Simulation summary

With HSE06, we obtain for chalcopyrite zinc silicon nitride a calculated energy gap of 4.6 eV.

With PBEsol, we obtain for Pt2Nb in Immm, orthorhombic (+1.6% biaxial strain parallel to (001)) a calculated energy gap of 0.0 eV.

With r2SCAN, we obtain for Sn2Mo in P6222, hexagonal a calculated energy gap of 0.0 eV.

Calculations on CoEuAs2 in Cmcm, orthorhombic with r2SCAN yield a calculated energy gap of 0.0 eV.

Calculations on Ag4Cl3F in Pmmn with HSE06 yield a calculated energy gap of 2.2 eV.

Calculations on Ba3Se2O6Br2 in C2/c, monoclinic with r2SCAN yield a calculated energy gap of 4.7 eV.

Calculations on Ruddlesden-Popper Ba2SnO4 in I4/mmm with HSE06 yield a calculated energy gap of 4.4 eV.

Calculations on C3H5Cl3MnN2 in C2/c, monoclinic with HSE06 yield a calculated energy gap of 4.5 eV.